Calculated properties

CrPd5Au2 (space group I4/mmm); r²SCAN; calculated E_g (with SOC) 0.00 eV
Ba2AuS3 (space group Immm); r2SCAN+rVV10; calculated E_g (with SOC) 0.00 eV
GaAu2AgBa (space group I-4m2, #119); r²SCAN; calculated E_g (with SOC) 0.00 eV
Hf2MnGa2 (space group C2/m); r²SCAN; calculated E_g (with SOC) 0.00 eV
AuBa3 (space group P4/mmm, #123); r²SCAN; calculated E_g (with SOC) 0.00 eV
Sr4MgSb3O12 (space group Im-3m); r²SCAN; calculated E_g (with SOC) 0.00 eV
Rh2SbAs (space group P21/m, #11); HSE; calculated E_g (with SOC) 0.00 eV
BiBa5P2 (space group I4/mcm, #140); r2SCAN+rVV10; calculated E_g (with SOC) 0.00 eV
Ni5AlTe2 (space group I4/mmm); r2SCAN+rVV10; calculated E_g (with SOC) 0.00 eV
Ni2ThSi2 (space group I4/mmm, #139); r²SCAN; calculated E_g (with SOC) 0.00 eV
PbTl3Fr2 (space group C2/c, #15); r²SCAN; calculated E_g (with SOC) 0.00 eV
SnZn4Au3Ba2 (space group P-4m2, #115); r²SCAN; calculated E_g (with SOC) 0.00 eV
ZnAu2SnTe4 (space group I-42m); HSE; calculated E_g (with SOC) 0.00 eV
Zr5As2Te4 (space group R-3m, #166); r2SCAN+rVV10; calculated E_g (with SOC) 0.00 eV
Ac4Ni3FeO12 (space group P-1); r2SCAN+U; calculated E_g (with SOC) 0.00 eV
BiRuMg (space group I4/mmm, #139); r²SCAN; calculated E_g (with SOC) 0.00 eV